Crystal	Symmetry	Method	Cell volume V (9 atoms) [Å³]
AsNi₃P₂Sc₃	P-62m	DFT (PBE)	131.0